Simulation summary

When Al₂Ga₂Rh₃RuTa₄ in Imm2 is calculated with DFT (PBEsol) (remark: doubtful: it relaxed to a cell whose proportions differ from the given one's by over 8%), the unit cell volume is 357.8 Å³ and the number of formula units Z is 2. We ran r2SCAN meta-GGA on Sn5Si3 in P-43m and found that its cell volume V (8 atoms) is 232.9 Å³. We ran DFT (PBEsol) on CuMgSe₂ in Cm and found that its cell volume (Z = 4) is 364.7 Å³. When Cu₄Ni₂Pd in P1̄ is calculated with PET-OMat-S (machine-learned potential), the cell volume V (7 atoms) is 84.07 Å³ and the volume per atom is 12.01 Å³. When MoO₈Pb₃ in Immm is calculated with SevenNet-l3i5 (machine-learned potential), the unit-cell volume is 353.5 Å³, the number of atoms in the cell is 24 and the volume per atom is 14.73 Å³. When K₂LiNaSe₂ in P4̄m2 is calculated with r2SCAN meta-GGA, the unit-cell volume is 160.9 Å³ and the number of atoms in the cell is 6. When F₆FrOs in R3̄ is calculated with HISS, the cell volume (hexagonal axes) is 488.2 Å³, the number of atoms in the cell is 24 and the volume per atom is 20.34 Å³. We ran DFT (PBEsol) on Ba₂IrO₆Pt in Fm3̄m and found that its unit cell volume is 530.4 Å³ and its number of atoms in the cell is 40.